First-principles data

Ba2SiSe3S (P21/m), holes | HSE06 + SOC | Seebeck coefficient at 300 K (doping 1e+18 per cm³) 566 μV/K | Seebeck coefficient at 300 K (doping 1e+19 per cm³) 369 μV/K | Seebeck coefficient at 300 K (doping 1e+20 per cm³) 185 μV/K | Seebeck coefficient at 300 K (doping 1e+21 per cm³) 40 μV/K
Sr4PtO6 (R-3c, no. 167), holes | HSE06 + SOC (remark: The holes are so heavy that they may hop rather than move in bands, which the calculation assumes) | Seebeck coefficient at 300 K (doping 1e+18 per cm³) 751 μV/K | Seebeck coefficient at 300 K (doping 1e+19 per cm³) 553 μV/K | Seebeck coefficient at 300 K (doping 1e+20 per cm³) 354 μV/K | Seebeck coefficient at 300 K (doping 1e+21 per cm³) 155 μV/K
Sr2Sc2(B2O5)(BO3)2 (P-1), holes | HSE06 + SOC | Seebeck coefficient at 300 K (doping 1e+18 per cm³) 683 μV/K | Seebeck coefficient at 300 K (doping 1e+19 per cm³) 485 μV/K | Seebeck coefficient at 300 K (doping 1e+20 per cm³) 290 μV/K | Seebeck coefficient at 300 K (doping 1e+21 per cm³) 110 μV/K
CaSnO3 (calcium tin oxide) (Imma, no. 74), holes | r2SCAN + SOC | Seebeck coefficient at 300 K (doping 1e+18 per cm³) 640 μV/K | Seebeck coefficient at 300 K (doping 1e+19 per cm³) 442 μV/K | Seebeck coefficient at 300 K (doping 1e+20 per cm³) 254 μV/K | Seebeck coefficient at 300 K (doping 1e+21 per cm³) 130 μV/K
Bi6GeTe10 (R-3m, no. 166), holes | HSE06 + SOC | Seebeck coefficient at 300 K (doping 1e+18 per cm³) 52 μV/K | Seebeck coefficient at 300 K (doping 1e+19 per cm³) 210 μV/K | Seebeck coefficient at 300 K (doping 1e+20 per cm³) 117 μV/K
La2ZnO4 (C2/m, no. 12), holes | HSE06 + SOC | Seebeck coefficient at 300 K (doping 1e+18 per cm³) 710 μV/K | Seebeck coefficient at 300 K (doping 1e+19 per cm³) 512 μV/K | Seebeck coefficient at 300 K (doping 1e+20 per cm³) 318 μV/K | Seebeck coefficient at 300 K (doping 1e+21 per cm³) 141 μV/K
In3SbS6 (P21/m, no. 11), holes | HSE06 + SOC | Seebeck coefficient at 300 K (doping 1e+18 per cm³) 626 μV/K | Seebeck coefficient at 300 K (doping 1e+19 per cm³) 428 μV/K | Seebeck coefficient at 300 K (doping 1e+20 per cm³) 234 μV/K | Seebeck coefficient at 300 K (doping 1e+21 per cm³) 67 μV/K
CsAu2F7 (C2/c, no. 15), electrons | r2SCAN + SOC | Seebeck coefficient at 300 K (doping 1e+18 per cm³) -739 μV/K | Seebeck coefficient at 300 K (doping 1e+19 per cm³) -540 μV/K | Seebeck coefficient at 300 K (doping 1e+20 per cm³) -341 μV/K | Seebeck coefficient at 300 K (doping 1e+21 per cm³) -136 μV/K
In3GaO6 (Cmc21), electrons | HSE06 + SOC | Seebeck coefficient at 300 K (doping 1e+18 per cm³) -297 μV/K | Seebeck coefficient at 300 K (doping 1e+19 per cm³) -123 μV/K | Seebeck coefficient at 300 K (doping 1e+20 per cm³) -32 μV/K
elpasolite Cs2NaErCl6, holes | r2SCAN + SOC | Seebeck coefficient at 300 K (doping 1e+18 per cm³) 736 μV/K | Seebeck coefficient at 300 K (doping 1e+19 per cm³) 538 μV/K | Seebeck coefficient at 300 K (doping 1e+20 per cm³) 341 μV/K | Seebeck coefficient at 300 K (doping 1e+21 per cm³) 149 μV/K
BaAuSb (P63/mmc, no. 194), holes | r2SCAN + SOC (remark: The undoped crystal's own electrons and holes change the coefficient by 10 μV/K or more up to 10²⁰ per cm³ at 300 K, up to 10²⁰ at 600 K and up to 10²⁰ at 900 K, and the second set's often at heavier doping and lower temperature too. Those values, of which some even have their sign reversed, hang on the overlap, and on giving electrons and holes the same relaxation time. r2SCAN can close a real gap) | Seebeck coefficient at 300 K (doping 1e+18 per cm³) 17 μV/K | Seebeck coefficient at 300 K (doping 1e+19 per cm³) 21 μV/K | Seebeck coefficient at 300 K (doping 1e+21 per cm³) 18 μV/K
sulvanite Cu3NbSe4 (P-43m), electrons | HSE06 + SOC | Seebeck coefficient at 300 K (doping 1e+18 per cm³) -603 μV/K | Seebeck coefficient at 300 K (doping 1e+19 per cm³) -406 μV/K | Seebeck coefficient at 300 K (doping 1e+20 per cm³) -214 μV/K | Seebeck coefficient at 300 K (doping 1e+21 per cm³) -71 μV/K